formula  symmetry  functional  magnetocrystalline anisotropy K [MJ/m³]  magnetocrystalline anisotropy energy [meV per magnetic atom]
monoclinic RuHCl6  #12  r2SCAN + spin-orbit coupling  1.41  1.6